Q: What does r²SCAN give for a (10-12) slab of Zr4GaC3 (space group #194) (terminated by a half layer of Zr, with C, Ga, a half layer of Zr, ZrC, a half layer of Zr, Zr, 2 C, C, Ga, Zr, a half layer of Zr and ZrC beneath)?
A: The half the trace of the surface stress tensor (tensile positive) is 2.4 N/m.